According to DFT-r2SCAN, CdScY (#107) has a density of states within about 0.2 eV of the Fermi level of 1.548 states/eV per atom, a mean Fermi velocity of 1.998 10⁵ m/s, a Drude plasma energy (mean over directions) of 2.895 eV, a Drude plasma energy (in the basal plane) of 3.041 eV, a Drude plasma energy (along c) of 2.579 eV and a resistivity times mean free path, ρλ (mean over directions) of 14.59 10⁻¹⁶ Ω m².
At the DFT-r2SCAN level, L12 InPt3 (#221) (under uniaxial strain of +2.25% in the [111] direction) shows a lowest optical phonon at the zone centre (negative if imaginary) of 91.55 cm⁻¹.
According to r2SCAN+rVV10, the (114) surface of Ga3CuAs2Te2 (#115) (Ga3CuAs2Te2 termination above Ga3CuAs2Te2) has a tensile surface stress averaged over directions of 0.6 N/m.
At the r2SCAN with HSE06 band edges level, the V_Ca defect in Ca4GeN4 (#14) (4e Wyckoff site, (x, y, z) = (0.35, 0.66, 0.23)) shows a transition level above valence band (-1/-2) of 1.16 eV and a transition level below conduction band (-1/-2) of 1.30 eV.